DFT results

monoclinic AsS2 (C2/m); rev-vdW-DF2; unit cell volume: 512.9 Å³; number of formula units Z: 8
orthorhombic RbB3O5 (P2_12_12_1); r2SCAN; volume of the unit cell: 449.6 Å³; number of atoms in the cell: 36
trigonal Sn3S2Se4 (P3m1); LDA; unit cell volume (Z = 1): 212.2 Å³; volume per atom: 23.57 Å³
orthorhombic CdZn4SSe4 (Imm2); Stillinger-Weber (force field); conventional cell volume: 463.0 Å³; number of formula units Z: 2
monoclinic GeSiS3 (P2_1/c); HSE06; cell volume V: 524.6 Å³; number of formula units Z: 4
orthorhombic MnFeAu2 (Pmmm); PET-OMat-S (machine-learned potential) (remark: doubtful: it relaxed to a cell whose proportions differ from the given one's by over 8%); unit cell volume: 63.06 Å³; number of formula units Z: 1
cubic SrCu3Ge4O12 (Im-3); MACE-MPA-0 (machine-learned potential); cell volume: 402.2 Å³; number of formula units Z: 2; volume per atom: 10.05 Å³
orthorhombic CaZn2AsP (Pnma); r2SCAN; unit cell volume: 396.6 Å³; number of atoms in the cell: 20
tetragonal BaAgGa3 (I4mm); PBEsol; cell volume V (Z = 2): 222.4 Å³
monoclinic W3RuCN (C2); PET-OMat-S (machine-learned potential); volume of the unit cell (Z = 2): 149.3 Å³; volume per atom: 12.44 Å³
orthorhombic Ti6NbMo2Ni3 (Cmmm); PET-OMat-S (machine-learned potential); volume of the unit cell (24 atoms): 360.3 Å³
cinnabar HgTe; revPBE; cell volume: 199.4 Å³; number of formula units Z: 3